DFT results

| formula | space group | method | remark | result |
|---|---|---|---|---|
| CsCaAsO4 | P21/m | r²SCAN | - | volume of the unit cell (14 atoms) 260.5 Å³; volume per atom 18.61 Å³ |
| HfAlGa2 | P4/mmm | r²SCAN | - | cell volume V (4 atoms) 66.69 Å³ |
| wurtzite MgTe | - | MACE-MPA-0 (machine-learned potential) | - | unit cell volume (Z = 2) 137.9 Å³ |
| ScAg4 | I4/m | PBEsol | - | volume of the unit cell 171.8 Å³; number of atoms in the cell 10 |
| Sc3Sn4B | P-1 | r²SCAN | - | unit cell volume 1348 Å³; number of formula units Z 8 |
| SrAuAl6 | P4/mmm | LDA | - | volume of the unit cell 157.4 Å³; number of formula units Z 1; volume per atom 19.68 Å³ |
| BaRu2SiP | I4mm | PET-OMat-S (machine-learned potential) | - | unit cell volume (Z = 2) 206.3 Å³ |
| rhombohedral BiFeO3 | - | HSE06 | - | conventional cell volume (hexagonal axes) 376.8 Å³; number of formula units Z 6 |
| pyrite-type MgSe2 | Pa-3 | LDA | - | conventional cell volume (Z = 4) 256.5 Å³; volume per atom 21.37 Å³ |
| Ga5P3Sb2 | R3m | PET-OMat-S (machine-learned potential) | - | cell volume V (hexagonal axes, 30 atoms) 731.6 Å³; volume per atom 24.39 Å³ |
| Sr2MgTeO6 | C2/m | PBEsol | - | cell volume 248.7 Å³; number of atoms in the cell 20 |
| CrTi2O5 | P-1 | r²SCAN+U | - | cell volume V 168.8 Å³; number of formula units Z 2 |
| CSiGe2 | Pmm2 | HSE06 | - | conventional cell volume 63.31 Å³; number of formula units Z 1; volume per atom 15.83 Å³ |
| Nb8Si | C2/m | r²SCAN | - | cell volume V 1264 Å³; number of atoms in the cell 72; volume per atom 17.55 Å³ |
| BaBi2O4 | C2/m | rev-vdW-DF2 | - | unit cell volume 540.1 Å³; number of atoms in the cell 28 |
| RbBe2CN3 | C2/c | r²SCAN+rVV10 | - | unit cell volume (Z = 4) 397.9 Å³ |
| Sn2SSe | Pmn21 | LDA | - | volume of the conventional unit cell 194.5 Å³; number of atoms in the cell 8; volume per atom 24.31 Å³ |
| tetragonal Cu3AsS4 | - | PBE | - | volume of the unit cell 300.2 Å³; number of formula units Z 2 |
| NaU2Br6 | P-3 | r²SCAN+rVV10 | - | unit cell volume (9 atoms) 252.4 Å³ |
| Cu2MnSiSe4 | Pc | r²SCAN+rVV10 | - | cell volume V (16 atoms) 342.4 Å³; volume per atom 21.40 Å³ |
| FeVO3 | R-3 | HSE06 | - | unit cell volume (hexagonal axes, Z = 6) 301.5 Å³ |
| Li4OCl2 | I4/mmm | r²SCAN-L | - | cell volume V (14 atoms) 179.2 Å³ |
| TiCrCN | R3m | PBEsol | not the ground state | unit cell volume (hexagonal axes) 107.5 Å³; number of atoms in the cell 12 |
| LaSbS2Br2 | P21/c | PBE | - | cell volume V 1485 Å³; number of formula units Z 8 |